When MgIBr (space group P21/m, no. 11) is calculated with r2SCAN+rVV10, the calculated E_gap is 4.25 eV.
When the (100) surface of Zr2CoGe (space group P21/m) (10.1 Å film) is calculated with HISS, the calculated E_gap is 0.00 eV.
When LaNi2Sn2 (space group P4/nmm) is calculated with DFT (r2SCAN), the imaginary part of the interband dielectric function at 3 eV is 9.0 and the imaginary part of the interband dielectric function at 5 eV is 7.7.
We ran DFT (r2SCAN) on a (110) slab of Tl3Tb5 (space group I4/mcm, no. 140) (Tb2Tl2-terminated, with 2 Tb beneath and, on the other side, terminated by 2 Tb, with Tl beneath) and found that its surface energy averaged over both terminations is 1.20 J/m^2 and its tensile surface stress averaged over both faces and all in-plane directions is 0.6 N/m.
We ran DFT (r2SCAN) on PdRuMg4La2 (space group Amm2, no. 38) and found that its real permittivity ε′ at 633 nm is -3.4 and its ε2 at 633 nm is 18.
When Ag2ZnSnS4 (space group I-42m) is calculated with DFT (r2SCAN), the static relative permittivity is 9.8.
We ran r2SCAN shifted to the HSE06 gap + spin-orbit coupling on Bi2Se3 (space group C2/m, no. 12) and found that its n(0) is 4.10, its ion-clamped dielectric constant is 16.8, its refractive index at a wavelength of 589 nm is 4.58, its long-wavelength birefringence is 0.413, its birefringence (λ = 589 nm) is 0.610 and its absorption threshold for vertical transitions at α = 1 μm⁻¹ is 0.92 eV. In experiments on Bi2Se3 (R-3m), the electronic permittivity is 29 (in the basal plane).
When RuO2(110) on top of CaSc2O4(001) is calculated with r2SCAN+rVV10, the shortest nearest-neighbor distance across the interface is 2.04 angstrom and the interfacial dipole shift is 0.42 eV.
When TaCs3S4 (space group Pnma, no. 62) is calculated with r2SCAN+rVV10, the bulk-to-shear modulus ratio is 2.75, the longitudinal elastic wave velocity (vl) is 2.59 km s⁻¹, the transverse wave speed cT is 1.28 km s⁻¹, the average sound speed v_avg is 1.44 km s⁻¹, the characteristic Debye temperature Θ is 131 K and the minimum lattice thermal conductivity κ_min is 0.27 W/(m K).
We ran r2SCAN+rVV10 on Na2AgOsCl8 (space group P2/m) and found that its ΔE_hull is 52 meV/atom, its energy of cohesion is 3.18 eV atom⁻¹, its mass per unit volume is 3.58 g/cc and its formation energy E_f calculated with spin–orbit coupling (SOC) is -1.135 eV atom⁻¹.
When VB2O4 (space group C2/c, no. 15) is calculated with r2SCAN+U shifted to the HSE06 gap, the absorption threshold for vertical transitions at α = 1 μm⁻¹ is 4.95 eV, the calculated absorption onset relative to the band gap is 0.09 eV, the absorption threshold for vertical transitions at α = 10 μm⁻¹ is 5.79 eV, the coefficient of direct absorption for 589 nm light is 0.00 per μm and the maximum theoretical PV efficiency for a 0.5-micrometer-thick absorber (direct absorption only) is 0.0 %.
We ran DFT (r2SCAN) on CaAu3Ge2 (space group C2/m) and found that its ħω_p (intraband, unscreened) is 4.43 eV, its lowest bare plasma energy over all polarisations is 3.53 eV, its lowest bulk plasmon energy is 12.47 eV, its −ε′/ε″ (633 nm) is 0.11, its opaque-surface solar absorptance α_sol is 38 % and its T_vis of a 10 nm film is 20 %.